Computed values

Within r2SCAN+U, CoMnCr2O6 in R3 is found to have a volume of the unit cell (hexagonal axes, 30 atoms) of 291.6 Å³. CrCl3 in Pm-3m was studied in GGA-PBE, where its cell volume (4 atoms) equals 104.4 Å³ and its volume per atom equals 26.09 Å³.